Q: What does r2SCAN+rVV10 give for Zn2TlLiBr6 in C2/c?
A: The unit-cell volume (40 atoms) is 1220 Å³ and the volume per atom is 30.49 Å³.

Q: What does revTPSS give for Ga3Pd4Ge in R3?
A: The volume of the conventional unit cell (hexagonal axes) is 350.9 Å³ and the number of formula units Z is 3.

Task: estimate the r2SCAN meta-GGA result for sulvanite-type TaCu3Se4 in P-43m.
Answer: conventional cell volume 182.1 Å³ and number of formula units Z 1

Q: What does BEEF-vdW give for Al3PtTi2 in P63/mmc (remark: doubtful)?
A: The unit cell volume is 190.4 Å³ and the number of formula units Z is 2.

Task: estimate the r2SCAN meta-GGA result for Ga6NP3As2 in Pm.
Answer: unit-cell volume (Z = 1) 232.6 Å³

Task: estimate the r2SCAN+D3(BJ) result for LiH4AsCO3 in P21/c.
Answer: cell volume V 413.5 Å³ and number of atoms in the cell 40

Q: What does r2SCAN+D3(BJ) give for RuO4 in C2/c?
A: The cell volume (20 atoms) is 291.0 Å³ and the volume per atom is 14.55 Å³.

Q: What does r2SCAN meta-GGA give for Ag2Te in Cmce?
A: The unit-cell volume (12 atoms) is 286.5 Å³.

Q: What does r2SCAN meta-GGA give for MoLaC2 in P63/mmc?
A: The volume of the unit cell (Z = 2) is 115.3 Å³.

Task: estimate the r2SCAN meta-GGA result for Ca in Im-3m.
Answer: unit cell volume 87.31 Å³ and number of atoms in the cell 2

Q: What does optB88-vdW give for NaBrF6 in R-3m?
A: The cell volume (hexagonal axes, 24 atoms) is 365.6 Å³.

Task: estimate the r2SCAN meta-GGA result for Au3Pt5Ca4 in P2/m.
Answer: unit-cell volume 233.8 Å³ and number of atoms in the cell 12

Task: estimate the r2SCAN meta-GGA result for Hf5ZrOs4 in P4/mmm.
Answer: cell volume V 181.3 Å³ and number of atoms in the cell 10

Q: What does r2SCAN+rVV10 give for BiRa3I3 in Pm-3m?
A: The unit cell volume is 375.8 Å³ and the number of formula units Z is 1.

Q: What does r2SCAN meta-GGA give for Zn3HfSc2 in P-3m1?
A: The unit cell volume (6 atoms) is 108.9 Å³.

Q: What does SevenNet-l3i5 (machine-learned potential) give for PbCuAg2Se4 in I-4?
A: The cell volume is 434.1 Å³, the number of formula units Z is 2 and the volume per atom is 27.13 Å³.

Q: What does r2SCAN meta-GGA give for Ga2NiMn2B2 in P2/m?
A: The volume of the unit cell (14 atoms) is 147.1 Å³.

Task: estimate the GGA-PBEsol result for AlGaPSb in Pmm2.
Answer: unit cell volume (4 atoms) 97.29 Å³

Q: What does GGA-PBE give for alpha-Zr2N2S?
A: The conventional cell volume is 73.45 Å³ and the number of atoms in the cell is 5.

Q: What does r2SCAN-L give for Pd5Sn in C2/m?
A: The cell volume V is 191.4 Å³ and the number of formula units Z is 2.

Q: What does r2SCAN meta-GGA give for ZnCaSbH in R-3m?
A: The conventional cell volume (hexagonal axes) is 504.6 Å³ and the number of atoms in the cell is 24.

Task: estimate the GGA-PBEsol result for Mg2TiSiO6 in R3.
Answer: conventional cell volume (hexagonal axes, Z = 3) 284.6 Å³

Task: estimate the r2SCAN meta-GGA result for CoPt2 in I4/mmm.
Answer: unit cell volume (Z = 2) 84.14 Å³

Q: What does LAK give for InBPSb in P3m1?
A: The unit-cell volume (4 atoms) is 91.27 Å³.